* Li24O29Zr6 (Cm): r2SCAN+rVV10 volumetric mass density 3.53 g/cm3, energy relative to competing phases 39 meV/atom, cohesion energy 5.08 eV atom⁻¹